First-principles data

Rb2U3Po6 in C2/m by r²SCAN+rVV10 → net magnetization 0.7 μB per atom
HoRh in Pm-3m by HSE06 (remark: 4f moments left out) → net magnetization 0.0 μB per atom
RhCo3 in P-6m2 by LDA → net magnetization 1.3 μB per atom
U3Pt4Ga2 in C2/m by r2SCAN → net magnetization 0.0 μB per atom
rocksalt SnSe in Fm-3m by HSE06 → net magnetization 0.0 μB per atom
LiAgSiS3 in C2221 by r2SCAN → net magnetization 0.0 μB per atom
Rb2HgPu3O12 in P-1 by r²SCAN+U → net magnetization 0.1 μB per atom
RbLaCuO3 in C2/m by r²SCAN+U → net magnetization 0.0 μB per atom
Cr3Se3S in Cm by r2SCAN → net magnetization 1.4 μB per atom
2H-CuInO2 by HSE06 → net magnetization 0.0 μB per atom
ZrTa5C6 in C2/m by r2SCAN → net magnetization 0.0 μB per atom
YAlB4 in Cmmm by r2SCAN → net magnetization 0.0 μB per atom
MgMnSe2 in P4/mmm, 1 + 1 superlattice by PBEsol (remark: not the ground state) → net magnetization 1.2 μB per atom
Y2Co2In2C in C2/m by r2SCAN → net magnetization 0.0 μB per atom
Sb8Se3 in R-3m by r²SCAN+D4 → net magnetization 0.0 μB per atom
DyCoSi3 in I4mm, on the lattice of DyIrSi3 by HSE06 → net magnetization 1.0 μB per atom
HfNb in Imma by r2SCAN → net magnetization 0.0 μB per atom
CuNi4O5 in Pnnm by r²SCAN+U → net magnetization 0.0 μB per atom
RuIr2Co, (100)-oriented film, about 8 Å thick ({110} on the underlying tetragonal axes) by PBEsol (remark: doubtful) → net magnetization 0.1 μB per atom
Cu5O4(PO4)2 in P21/c by r2SCAN → net magnetization 0.1 μB per atom
KMg2ScSe2S2 in P-3m1 by r2SCAN → net magnetization 0.0 μB per atom
Ba2TeO5 in C2/c by r²SCANh → net magnetization 0.0 μB per atom
tetragonal rutile VO2, -2.25% uniaxial strain along [110], other dimensions held by MN15-L → net magnetization 0.3 μB per atom
Ni16GaSi31 in R3m by r2SCAN → net magnetization 0.0 μB per atom